First-principles data

crystal  space group  theory  result
BaCaCuGe₃  Fmmm, no. 69  DFT (r2SCAN)  volume of the conventional unit cell (48 atoms) 1165 Å³; volume per atom 24.27 Å³
HgAsO₃  P3̄1m, no. 162  DFT (r2SCAN)  unit cell volume 157.1 Å³; number of formula units Z 2; volume per atom 15.71 Å³
Ge₂STe  Cm, no. 8  DFT (PBEsol)  cell volume 182.3 Å³; number of formula units Z 2
Ta₂Nb₃V  R3̄m, no. 166  DFT (PBEsol)  unit cell volume (hexagonal axes) 310.1 Å³; number of atoms in the cell 18
Sm₂Bi₄O₉  P2, no. 3  DFT (r2SCAN)  volume of the conventional unit cell 260.9 Å³; number of formula units Z 1
rhombohedral LaAlO₃  -  MACE-MPA-0 (machine-learned potential)  unit cell volume (hexagonal axes) 335.2 Å³; number of formula units Z 6
MnFe₂B₃  C2, no. 5  DFT (r2SCAN)  volume of the conventional unit cell (24 atoms) 197.0 Å³
BaNa₄Y₄  I4/mmm, no. 139  DFT (PBEsol)  unit cell volume (18 atoms) 611.4 Å³
Hg₃SeTe₂  P3̄m1, no. 164  DFT (PBEsol)  cell volume V (6 atoms) 154.4 Å³
Re2MoO9  P4/mmm  DFT (LDA)  cell volume V 158.9 Å³; number of formula units Z 1
RbCaCl₃  P4/mbm, no. 127  PET-OMAD-S (machine-learned potential)  conventional cell volume 293.0 Å³; number of formula units Z 2; volume per atom 29.30 Å³
NaCl-type NaI  -  DFT (PBEsol)  volume of the conventional unit cell 262.1 Å³; number of formula units Z 4; volume per atom 32.76 Å³
NaLiTaNbO₆  R3, no. 146  DFT (PBEsol)  volume of the unit cell (hexagonal axes) 338.8 Å³; number of formula units Z 3; volume per atom 11.29 Å³
β-Ca2SiO4  P21/c  DFT (r2SCAN)  cell volume V 343.3 Å³; number of formula units Z 4; volume per atom 12.26 Å³
MgZn₂SSe₂  Cm, no. 8  DFT (PBEsol)  unit-cell volume 268.9 Å³; number of formula units Z 2
IrPtGe  F4̄3m, no. 216  DFT (LDA)  cell volume V 186.3 Å³; number of atoms in the cell 12
TiTaNbN3  C2/c  PET-MAD-S 1.6 (machine-learned potential)  volume of the unit cell (24 atoms) 247.1 Å³; volume per atom 10.30 Å³
Sr₂CN₂H₂  P3̄m1, no. 164  DFT (r2SCAN)  cell volume 118.9 Å³; number of formula units Z 1
SrPb₄Se₂S₃  Immm, no. 71  PET-OMAD-S (machine-learned potential)  conventional cell volume (Z = 2) 542.2 Å³
SmIr₃B₂  P6/mmm, no. 191  DFT (r2SCAN)  unit-cell volume (6 atoms) 81.30 Å³
V2GaO4  Fd-3m  SevenNet-l3i5 (machine-learned potential)  cell volume V 616.8 Å³; number of formula units Z 8
Zr₆AlGaP  P6̄, no. 174  DFT (PBEsol)  volume of the unit cell (9 atoms) 176.8 Å³
marcasite-type CrSb₂  -  B3LYP  unit cell volume (Z = 2) 149.2 Å³
KScTeSe  P1, no. 1  PET-OMat-S (machine-learned potential)  volume of the unit cell (12 atoms) 358.5 Å³
LuIr₂Ga  Cmcm, no. 63  DFT (r2SCAN)  volume of the conventional unit cell 272.2 Å³; number of atoms in the cell 16; volume per atom 17.01 Å³
Hf₄CoZn  P4/mmm, no. 123  MACE-MPA-0 (machine-learned potential)  unit cell volume (Z = 1) 111.9 Å³
ramsdellite-type TiO₂  -  DFT (LDA)  unit cell volume (12 atoms) 128.1 Å³; volume per atom 10.68 Å³
BaAgP  I4₁md, no. 109  r²SCAN+rVV10  unit-cell volume (Z = 4) 308.0 Å³; volume per atom 25.67 Å³
Hg₄SnSe₂Te₃  R3m, no. 160  PET-OMAD-S (machine-learned potential)  conventional cell volume (hexagonal axes) 776.0 Å³; number of atoms in the cell 30; volume per atom 25.87 Å³
delafossite ScCuO₂  R3̄m, no. 166  rigid-ion Morse (force field)  conventional cell volume (hexagonal axes, Z = 3) 152.7 Å³
Lu₂CrFeSi₄  Amm2, no. 38  DFT (r2SCAN)  cell volume V 257.9 Å³; number of atoms in the cell 16; volume per atom 16.12 Å³
TiIr2  Immm  DFT (r2SCAN)  unit cell volume (6 atoms) 87.90 Å³; volume per atom 14.65 Å³